With DFT (r2SCAN), we obtain for CsAgCdF₆ (Imma, orthorhombic) a mh* (∥ b) of 1.9 mₑ, a m*h,∥c of 4.5 mₑ and an effective mass of holes in the a direction of 6.4 mₑ.
With r2SCAN+rVV10, we obtain for RbCrP₂Se₂S₅ (C2, monoclinic) an effective mass of holes at 13° to the bc-plane normal of 2.5 mₑ and a hole effective mass at 13° from the c axis of 3.2 mₑ.
Calculations on Ca₂Sn₂Se₅ (Cmc2₁, orthorhombic) with r2SCAN+rVV10 yield an effective mass of holes in the a direction of 0.65 mₑ, a mh* (∥ b) of 0.96 mₑ and a m*h,∥c of 1.2 mₑ.
Calculations on ordered PbSe₀.₅S₀.₅ (R-3m, rhombohedral) with r2SCAN+rVV10 yield a hole effective mass in the ab plane of 0.15 mₑ and a m*h,∥c of 0.16 mₑ.